{"formula": "KSrYB2O6", "sg": "R3m, rhombohedral", "xc": "r2SCAN+U, at the ground state's structure", "Ce(III) 5d level depth below E_C (est.) [eV]": 0.24}
{"formula": "NaYZnS3O12", "sg": "R3c, rhombohedral", "xc": "PBEsol, at the ground state's structure", "Ce(III) 5d level depth below E_C (est.) [eV]": 0.42}